First-principles data

monoclinic CdN$_6$ (C2) by PBEsol (remark: doubtful: two programs disagree under PBEsol) -> unit-cell volume (28 atoms) 408.9 Å³, volume per atom 14.60 Å³
cubic YMgCu$_2$ (Fm$\bar{3}$m) by r2SCAN -> unit-cell volume (Z = 4) 289.9 Å³
tetragonal Ag$_2$MnGeS$_4$ (I$\bar{4}$) by r2SCAN -> unit-cell volume 353.0 Å³, number of formula units Z 2
tetragonal W$_5$MoAl$_2$ (P$\bar{4}$m2) by r2SCAN -> unit-cell volume 122.6 Å³, number of formula units Z 1
orthorhombic ScSi (scandium monosilicide) (Pnma) by r2SCAN -> unit-cell volume 144.9 Å³, number of formula units Z 4, volume per atom 18.11 Å³
Sn7Ge3PbSi (P3m1) by PET-OMat-S (machine-learned potential) -> unit-cell volume (12 atoms) 389.6 Å³
chalcopyrite MgSiN2 (I-42d) by GAM -> unit-cell volume (Z = 4) 170.9 Å³
orthorhombic Ta$_3$CN$_2$ (Ima2) by r2SCAN -> unit-cell volume 278.9 Å³, number of formula units Z 4